Computed values

Sc₄InN₂S (space group No. 187)
functional: DFT-r2SCAN
energy above hull (E_hull): 40 meV atom⁻¹
crystal binding energy relative to isolated atoms: 5.60 eV atom⁻¹
Fermi-level density of states: 0.45 per eV per atom
Sommerfeld constant without mass enhancement: 8.56 mJ/(mol K²)
crystal density: 4.66 g/cm^3